First-principles data

With phonons alone in r²SCAN, at 300 K, we obtain for Ni<sub>3</sub>B (space group Pnma) a mean free path of electrons at 300 K in r2SCAN of 6.6 nm.